Simulation summary

compound	symmetry	case	theory	remark	result
monoclinic HfO2	P21/c	N on O's site next to S on O's site	PBE0	the host may rearrange around N_O–S_O(+3); a level of N_O–S_O may be missing	Eb for N_O (q = +1) + S_O (q = +2) ⇌ (N_O-S_O) (q = +3) (positive if bound) 2.15 eV
As4 La3 Sr1	P2/c, No. 13	-	r2SCAN+rVV10	-	Vzz at the Sr nucleus 0.65 ×10²¹ V/m²; quadrupole asymmetry parameter for strontium 0.09; modulus of the strontium nuclear quadrupole coupling e²Qq/h 4.78 MHz; max. NQR freq. (Sr) 0.796 MHz
Am1 Na1 Se2	R-3m, No. 166	-	r2SCAN+rVV10	-	magnetic moment at the Am site 6.00 Bohr magnetons; magnetic moment at the Se site -0.14 Bohr magnetons
Cs3 Fe1 S3	Cmce, No. 64	-	r2SCAN+rVV10	-	energy separation to the next valence band of the same spin 0.00 eV
Pd2Ni	I4/mmm	-	MEAM (force field)	-	cell volume per atom 13.6 Å3/atom
Cu3 Ni2 Pd3	Immm, No. 71	-	r²SCAN	-	cell volume per atom 12.7 Å3/atom
Pb1 Sn2 Ti3 Zr3	P-62m, No. 189	-	GGA-PBEsol	-	elastic tensor component C33 147.1 GPa; elastic tensor component C44 76.04 GPa; isotropic Poisson ratio (VRH) 0.299; longitudinal sound speed in the polycrystalline material 4.990 km/s; S-wave velocity of the polycrystalline material 2.671 km/s; ΘD (elastic) 324.4 K
La2Ag3Sn6	Cmcm	-	r²SCAN	-	mean atoms-in-molecules (AIM) basin volume for La 24.1 Å³; mean atoms-in-molecules (AIM) basin volume for Ag 22.0 Å³; mean atoms-in-molecules (AIM) basin volume for Sn 28.5 Å³